Simulation summary

Pd2Pt3Ag4 (space group Fmm2) | optB88-vdW (remark: doubtful: it includes the strain energy of another functional's geometry) | energy of mixing from Pd5Ag4 and Pt5Ag4 in the I4/mmm structure 2.594 meV/atom